According to r2SCAN+rVV10, KSbSe2 [P-1] has an electron density-of-states effective mass of 2.0 m_e, a CB effective density of states at 300 K of 7.1e+19 cm⁻³, an energy distance from the lowest conduction band to the next of 0.05 eV, a m_h* of 2.8 m_e, a m*_DOS,h of 6.4 m_e and an effective valence band density of states (300 K) of 4e+20 cm⁻³.

According to r2SCAN+U, Na3Ca2MoO6 [C2/m, No. 12] has an effective hole mass parallel to b of 31 m_e and an effective mass of holes in a direction inclined at 13° to [101] of 42 m_e.

According to HSE06 + SOC, holes in Rb2SrP2O7 [C2/c, No. 15] (remark: The holes are so heavy that they may hop rather than move in bands, which the calculation assumes) has a peak τ-scaled power factor σS²/τ at 300 K of 7.6 ×10¹⁰ W/(m K² s), a peak τ-scaled power factor σS²/τ at 600 K of 11 ×10¹⁰ W/(m K² s) and a peak τ-scaled power factor σS²/τ at 900 K of 10 ×10¹⁰ W/(m K² s).

According to DFT (PBEsol), CrCu2ZnN [P4/mmm, No. 123] (-4.5% equibiaxial strain in (001)) has a strain energy per atom of 48.74 meV/atom and a direction-averaged in-plane stress σ_ip (positive for tension) of -17.09 GPa.